Calculated properties

EuSiO3 (No. 221) was studied in GGA-PBE, where its maximum magnetic moment on an individual atom equals 6.67 Bohr magnetons, its magnetization equals 1.55 T, its magnitude of the spin polarization at the Fermi level equals 95 % and its energy of the lowest non-ferromagnetic order relative to the ferromagnetic state equals 6 meV per magnetic atom.